{"formula": "tetragonal Sn₄AuNi (101)", "sg": "No. 123", "case": "11.2 Å thick film", "xc": "PET-OMat-S (machine-learned potential)", "surface formation energy [J m⁻²]": 0.36}
{"formula": "tetragonal Co₂MoTiSi₂ (001)", "sg": "No. 122", "case": "ISPIN = 1", "xc": "r²SCAN+rVV10", "surface formation energy [J m⁻²]": 3.28}
{"formula": "KFeAs", "sg": "P4/nmm", "case": "(100) surface, 5.8 Å film", "xc": "PBEsol", "surface formation energy [J m⁻²]": 0.59}
{"formula": "orthorhombic IrTbSi (001)", "sg": "No. 62", "case": "top layer Tb, then Si", "xc": "r2SCAN", "surface formation energy [J m⁻²]": 1.81}
{"formula": "trigonal Ta₈Zr₃C₇ (0001)", "sg": "No. 164", "xc": "r2SCAN", "surface formation energy [J m⁻²]": 3.08}
{"formula": "orthorhombic TiTe₅ (010)", "sg": "No. 63", "xc": "r²SCAN+D4", "surface formation energy [J m⁻²]": 0.12}
{"formula": "tetragonal Ru₂YGeSi (100)", "sg": "No. 107", "case": "8.3 Å thick film", "xc": "HSE06", "remark": "doubtful: it includes the strain energy of another functional's geometry", "surface formation energy [J m⁻²]": 2.32}
{"formula": "trigonal Hf₄CN (011̄4)", "sg": "No. 164", "xc": "r2SCAN", "surface formation energy [J m⁻²]": 2.00}